First-principles data

| formula | symmetry | system | theory | hole effective mass (harmonic mean over directions) [mₑ] | E(ε) − E(0) [meV/atom] | uniaxial stress (tension positive) [GPa] |
|---|---|---|---|---|---|---|
| monoclinic ordered Si$_{0.5}$Ge$_{0.5}$ | Cm, no. 8 | ε_[010] = -0.8%, uniaxial | PBE | 0.134 | 0.750 | -1.226 |